Li3CrNp2Se6 (C2/m, #12) | r2SCAN meta-GGA | valence-band effective DOS at room temperature 2.7e+19 cm^-3 | energy separation to the next valence band of the same spin 0.27 eV | energy spacing ΔE between the α- and β-spin valence-band tops 1.45 eV
Li2PdRhF8 (Cmmm, #65) | r2SCAN meta-GGA | valence-band effective DOS at room temperature 1.2e+21 cm^-3 | energy separation to the next valence band of the same spin 0.03 eV | energy spacing ΔE between the α- and β-spin valence-band tops 0.02 eV
LiEuO2 (Pnma, #62) | r2SCAN meta-GGA | valence-band effective DOS at room temperature 4.4e+19 cm^-3 | energy separation to the next valence band of the same spin 0.03 eV | energy spacing ΔE between the α- and β-spin valence-band tops 1.37 eV
C9H11Cu2N15 (P-1, #2) | r²SCAN+rVV10 | valence-band effective DOS at room temperature 2.5e+20 cm^-3 | energy separation to the next valence band of the same spin 0.02 eV
LaAg6F12 (R-3, #148) | r2SCAN meta-GGA | valence-band effective DOS at room temperature 5e+20 cm^-3 | energy separation to the next valence band of the same spin 0.00 eV | energy spacing ΔE between the α- and β-spin valence-band tops 0.28 eV
Sr3Fe2(SeO3)6 (R-3c, #167) | r²SCAN+U | valence-band effective DOS at room temperature 1.3e+21 cm^-3 | energy separation to the next valence band of the same spin 0.00 eV | energy spacing ΔE between the α- and β-spin valence-band tops 0.01 eV
Sr2PuCl8 (C2/m) | r²SCAN+rVV10 | valence-band effective DOS at room temperature 5.7e+19 cm^-3 | energy separation to the next valence band of the same spin 0.13 eV | energy spacing ΔE between the α- and β-spin valence-band tops 0.27 eV
SrPtNpO6 (P-31c, #163) | r2SCAN meta-GGA | valence-band effective DOS at room temperature 1e+20 cm^-3 | energy separation to the next valence band of the same spin 0.00 eV | energy spacing ΔE between the α- and β-spin valence-band tops 0.03 eV
LiNiF4 (P21/c) | r²SCAN+U | valence-band effective DOS at room temperature 7e+19 cm^-3 | energy separation to the next valence band of the same spin 0.52 eV | energy spacing ΔE between the α- and β-spin valence-band tops 0.48 eV
Cs2Ce2TeS3 (P3m1, #156) | r²SCAN+rVV10 | valence-band effective DOS at room temperature 1.1e+21 cm^-3 | energy separation to the next valence band of the same spin 0.15 eV | energy spacing ΔE between the α- and β-spin valence-band tops 0.97 eV
RbMnHP3O10 (C2, #5) | r²SCAN+U | valence-band effective DOS at room temperature 1e+20 cm^-3 | energy separation to the next valence band of the same spin 0.20 eV | energy spacing ΔE between the α- and β-spin valence-band tops 1.01 eV
HgRhTeO6 (C2/c, #15) | r2SCAN meta-GGA | valence-band effective DOS at room temperature 8.1e+19 cm^-3 | energy separation to the next valence band of the same spin 0.05 eV | energy spacing ΔE between the α- and β-spin valence-band tops 0.25 eV
Rb2NaWF6 (Fm-3m, #225) | r²SCAN+U | valence-band effective DOS at room temperature 2.1e+21 cm^-3 | energy separation to the next valence band of the same spin 0.00 eV
Mg2VF6 (P42/mnm, #136) | r²SCAN+U | valence-band effective DOS at room temperature 9.9e+20 cm^-3 | energy separation to the next valence band of the same spin 0.00 eV
Na2MnTi2Se6 (C2/m, #12) | r2SCAN meta-GGA | valence-band effective DOS at room temperature 4.6e+19 cm^-3 | energy separation to the next valence band of the same spin 0.35 eV | energy spacing ΔE between the α- and β-spin valence-band tops 0.36 eV
Pb4Cu(SO4)2(OH)6 (P-1, #2) | r2SCAN meta-GGA | valence-band effective DOS at room temperature 6.9e+20 cm^-3 | energy separation to the next valence band of the same spin 0.49 eV | energy spacing ΔE between the α- and β-spin valence-band tops 0.15 eV